DFT results

r2SCAN predicts that MoSi2(001)/Si(110), Cl interstitial at the interface (1.59×10¹⁴ cm⁻²) (remark: another sort of site lies lower; a lone dopant may differ; an idealized interface; this method failed its lab check) has a shift of the electron barrier (doped less clean) of -0.21 eV.
HSE06 predicts that TiSi(010)/Si(110) interface with B substituted for Si (1.59×10¹⁴ cm⁻²) (remark: an idealized interface; the same calculation in r2SCAN failed its lab check) has a shift of the electron barrier (doped less clean) of 0.03 eV.
r2SCAN predicts that Ti5Si3(0001)/Si(111) interface with Ge substituted for Si (0.65×10¹⁴ cm⁻²) (remark: another sort of site lies lower; an idealized interface; this method failed its lab check) has a shift of the electron barrier (doped less clean) of -0.01 eV.
r2SCAN predicts that titanium substitution for nickel at the NiSi(001)/Si(001) interface (1.12×10¹⁴ cm⁻²) (remark: an idealized interface; this method failed its lab check) has a shift of the electron barrier (doped less clean) of -0.06 eV.